First-principles data

r²SCAN predicts that Be13C5N2 (Cm, no. 8) has a volume per atom of 7.0 Å3/atom.
HSE06 gives K2IrBr2F4 (C2/m, no. 12) a size of the largest magnetic moment inside any iridium atomic sphere of 0.56 μ_B.
HSE06 gives Ti3AlB (Pm-3m, no. 221) an E_form of -0.48 eV atom⁻¹.
HSE06 gives I-42d CdSnP2(100) on F-43m CuBr(100), fit 2 (remark: not checked against measurements) a valence band offset ΔE_v (positive if lower in CuBr) of 0.58 eV and a conduction band offset ΔE_c (positive if lower in CuBr) of -0.40 eV.
MS-B86bl gives Ti2PtAl3 (P63/mmc) (+1% biaxial strain in the (0001) plane) a DOS near E_F (about ±0.4 eV) of 0.603 states/eV per atom, a spin polarisation of the electronic states near the Fermi level of -15.68 % and a largest on-site spin moment of 0.865 μ_B.
HSE06 gives Ru4NiAl2Ge3 (Cm, no. 8) a DOS near E_F (about ±0.4 eV) of 0.256 states/eV per atom and a mixing enthalpy with respect to C2/m Ru4NiGe5 and C2/m Ru4NiAl5 of -65.00 meV atom⁻¹.
a dielectric-dependent hybrid+SOC gives the interface of LaYO3 with Ca0.5Pb0.5ZrO3 (substrate: BaSnO3(001)) (remark: this method failed a lab check: barrier for electrons) a conduction band offset ΔE_c (positive if lower in LaYO3) of -1.600 eV.
r2SCAN+SOC predicts that La2CuScS5 (Cmc2_1, no. 36) has a VB spin splitting of 0.00 meV, a linear spin-splitting coefficient for holes of 0.06 eV Å and a conduction band spin-splitting energy of 0.00 meV.
r²SCAN predicts that MgGa2 (P6/mmm, no. 191) has an elastic shear modulus of 13.6 GPa, a Young's modulus (Y) of 37.8 GPa, a Poisson's ratio σ of 0.39, a theoretical density of 5.02 g/cc, a K of 58.9 GPa and a universal elastic anisotropy index of 0.55.
r²SCAN predicts that a neutral Co vacancy defect in Co2MnSi (P4/mmm, no. 123) (Co-rich) has a formation enthalpy of 1.82 eV.
GGA-PBEsol gives ordered AlP0.25As0.5Sb0.25 (P-4m2, no. 115) a volume per atom of 23.7 Å3/atom.
HISS gives TaO (R-3m) (at 16 GPa) a computed band gap of 0.00 eV.
r2SCAN shifted to the HSE06 gap gives Ba2Ce3O8 (C2/m, no. 12) a photon energy at which the direct absorption coefficient reaches 1 μm⁻¹ of 4.45 eV, a computed optical absorption onset relative to E_g of 0.15 eV, a photon energy at which the direct absorption coefficient reaches 10 μm⁻¹ of 4.59 eV, an α_direct at λ = 589 nm of 0.00 per μm and a limiting efficiency of a 0.5-micrometre-thick solar cell based on the direct absorption spectrum of 0.0 %.
r2SCAN+rVV10 gives P4mm BaTiO3 (100) grown on I-42d MgGeP2 (001) a shortest distance across the interface of 1.71 angstrom.
r²SCAN predicts that Sr3GaRhO6 (R-3c, no. 167) has an in-plane (ab) electron effective mass of 0.62 m₀ and a c-axis electron effective mass of 0.44 m₀.
r2SCAN+U predicts that Ni2GaO2(BO3) ludwigite has an elastic stiffness C11 of 369 GPa, an elastic stiffness C12 of 145 GPa, an elastic stiffness C13 of 116 GPa, an elastic stiffness C22 of 369 GPa, an elastic stiffness C23 of 115 GPa and an elastic stiffness C33 of 303 GPa.